Calculated properties

Y8ZnP3Te4 (R-3m, No. 166)
functional: r2SCAN+rVV10
average volume per atom: 26.0 Å³/atom

BaCuPu2N4 (Cmcm, No. 63)
functional: r2SCAN
Cu quadrupolar coupling constant CQ (absolute value): 6.07 MHz
frequency of the uppermost Cu NQR line: 3.42 MHz